When Sr2MgRuSi2 (P4/nmm, #129) is calculated with r2SCAN, harmonic, at constant volume, the lattice specific heat at 298 K in the harmonic approximation (r2SCAN) is 138.0 J/(mol K). We ran r2SCAN, harmonic, at constant volume on TiP-type HfAs and found that its lattice specific heat at 298 K in the harmonic approximation (r2SCAN) is 47.2 J/(mol K). We ran r2SCAN, harmonic, at constant volume on TlV5Se8 (Cm, #8) and found that its lattice specific heat at 298 K in the harmonic approximation (r2SCAN) is 329 J/(mol K). When AlB2-type ScB2 is calculated with r2SCAN, harmonic, at constant volume, the lattice specific heat at 298 K in the harmonic approximation (r2SCAN) is 48.0 J/(mol K). When TmAgTe2 (P-3m1) is calculated with r2SCAN+rVV10, harmonic, at constant volume, the lattice specific heat at 298 K in the harmonic approximation (r2SCAN) is 98.0 J/(mol K). We ran r2SCAN+rVV10, harmonic, at constant volume on AsTe (Fm-3m, #225) and found that its lattice specific heat at 298 K in the harmonic approximation (r2SCAN) is 49.0 J/(mol K). When Sc4Sb3S (Cmmm, #65) is calculated with r2SCAN+rVV10, harmonic, at constant volume, the lattice specific heat at 298 K in the harmonic approximation (r2SCAN) is 188.0 J/(mol K). We ran r2SCAN, harmonic, at constant volume on chalcopyrite MgSnAs2 (I-42d, #122) and found that its lattice specific heat at 298 K in the harmonic approximation (r2SCAN) is 93.2 J/(mol K). We ran r2SCAN, harmonic, at constant volume on Li3As (P63/mmc, #194) (element: Li) and found that its lattice specific heat at 298 K in the harmonic approximation (r2SCAN) is 85.2 J/(mol K). When YMgCu4 (F-43m, #216) is calculated with r2SCAN, harmonic, at constant volume, the lattice specific heat at 298 K in the harmonic approximation (r2SCAN) is 141.6 J/(mol K). When Ti2ZnN (P63/mmc, #194) is calculated with r2SCAN+rVV10, harmonic, at constant volume, the lattice specific heat at 298 K in the harmonic approximation (r2SCAN) is 80.8 J/(mol K). We ran r2SCAN+rVV10, harmonic, at constant volume on pyrite-type ZnSe2 and found that its lattice specific heat at 298 K in the harmonic approximation (r2SCAN) is 71.7 J/(mol K). When KSr5Mn6O18 (P63/mcm) is calculated with r2SCAN, harmonic, at constant volume, the lattice specific heat at 298 K in the harmonic approximation (r2SCAN) is 585 J/(mol K). When monazite-type CaSO4 (P21/c) is calculated with r2SCAN, harmonic, at constant volume, the lattice specific heat at 298 K in the harmonic approximation (r2SCAN) is 99.0 J/(mol K). In experiments on CaSO4 (anhydrite (insoluble), Cmcm), the heat capacity is 23.82 cal/(mol K) (298 K). When AgCu2PSe4 (I-42m, #121) is calculated with r2SCAN, harmonic, at constant volume, the lattice specific heat at 298 K in the harmonic approximation (r2SCAN) is 188.0 J/(mol K). We ran r2SCAN, harmonic, at constant volume on ScZn2Ge (P4/mmm) and found that its lattice specific heat at 298 K in the harmonic approximation (r2SCAN) is 94.4 J/(mol K). We ran r2SCAN, harmonic, at constant volume on KLiZn3O4 (Cm, #8) (element: K) and found that its lattice specific heat at 298 K in the harmonic approximation (r2SCAN) is 182.7 J/(mol K). When Zr6CO2 (P-31m, #162) is calculated with r2SCAN, harmonic, at constant volume, the lattice specific heat at 298 K in the harmonic approximation (r2SCAN) is 195.3 J/(mol K). We ran r2SCAN, harmonic, at constant volume on K2Cd4MnO4(ClO4)(OH)8 (P1, #1) and found that its lattice specific heat at 298 K in the harmonic approximation (r2SCAN) is 541 J/(mol K). When Sr4AuZn3 (Pmm2, #25) is calculated with r2SCAN, harmonic, at constant volume, the lattice specific heat at 298 K in the harmonic approximation (r2SCAN) is 196.0 J/(mol K). We ran r2SCAN+rVV10, harmonic, at constant volume on Ag3CuI4 (P-43m, #215) (element: Ag) and found that its lattice specific heat at 298 K in the harmonic approximation (r2SCAN) is 196.0 J/(mol K). We ran r2SCAN, harmonic, at constant volume on Zn2Al2S5 (C2, #5) and found that its lattice specific heat at 298 K in the harmonic approximation (r2SCAN) is 193.5 J/(mol K). When orthorhombic perovskite SrSnO3 (Pnma, #62) is calculated with r2SCAN, harmonic, at constant volume, the lattice specific heat at 298 K in the harmonic approximation (r2SCAN) is 101.0 J/(mol K). We ran r2SCAN, harmonic, at constant volume on La2SnTe (P4/mmm, #123) and found that its lattice specific heat at 298 K in the harmonic approximation (r2SCAN) is 97.6 J/(mol K).